DFT results

Compound, Symmetry, Case, Functional, Band gap by G0W0 from HSE06 [eV], Least direct gap within one spin by G0W0 from HSE06 [eV], Splitting of the conduction edge between the spins by G0W0 from HSE06 [eV], Splitting of the valence edge between the spins by G0W0 from HSE06 [eV]
hexagonal manganese fluoride MnF3, P6/m, start: HSE06, G0W0@HSE06, 3.85, 5.07, 2.49, 3.15